First-principles data

PtTi3N2 (P63/mmc, No. 194); r2SCAN meta-GGA; ε2^inter(3 eV) 10; ε2^inter(5 eV) 9.0
RbTmS2(0001) with an As2Te3(100) overlayer; r2SCAN+rVV10; work per unit area to separate the interface into two free surfaces 0.23 J/m^2; shortest film–substrate distance 3.62 angstrom; interface dipole 2.43 eV
ilmenite-type calcium tin oxide; r2SCAN meta-GGA; enthalpy of formation -2.49 eV/atom
Sr2FeAlO6 (P4/mmm, No. 123); r2SCAN+U; reflectance dip wavelength 740 nm; R_min at the reflectivity dip 17 %
iron monoaluminide (P4/mmm, No. 123), Al 2p core level, reference: aluminium, in space group 225; r2SCAN meta-GGA; core-electron binding energy (CEBE) measured from the Fermi level 72.05 eV; ΔBE -0.65 eV; core-level shift excluding final-state screening -1.04 eV; BE shift due to core-hole screening 0.39 eV
Au7Sn (C2/m, No. 12); r2SCAN meta-GGA; Bader partial charge averaged over Au sites -0.13 e; Bader partial charge averaged over Sn sites 0.88 e
CsCdMn2Br8 (P-3); r2SCAN+U+rVV10; m(Mn) 4.28 μB
V2CTe2 (P-3m1, No. 164); r2SCAN+rVV10; electronic density of states at the Fermi level N(EF) 0.41 per eV per atom
Nb12GaSn3 (Pmmm, No. 47); r2SCAN meta-GGA; stiffness coefficient c11 235 GPa; stiffness coefficient c12 142 GPa; stiffness coefficient c13 139 GPa; stiffness coefficient c22 242 GPa; stiffness coefficient c23 128 GPa; stiffness coefficient c33 247 GPa
Cs2MoBr5Cl (Fmm2, No. 42); r2SCAN+U+rVV10; zz component of the Cs electric-field-gradient tensor in its principal axis system 2.56 ×10²¹ V/m²; ηQ(Cs) 0.20; absolute value of eQV_zz/h at the cesium nucleus 0.212 MHz; highest NQR transition frequency for Cs 0.045 MHz; zz component of the Mo electric-field-gradient tensor in its principal axis system -14.0 ×10²¹ V/m²; ηQ(Mo) 0.17
BAl3P2Sb2 (Cm, No. 8); r2SCAN+SOC; calculated band gap 0.00 eV
RbAgZnCl4 (P21/m); r2SCAN+rVV10; average Bader volume of Rb 28.0 Å³; average Bader volume of Ag 20.3 Å³; average Bader volume of Zn 11.7 Å³; average Bader volume of Cl 30.2 Å³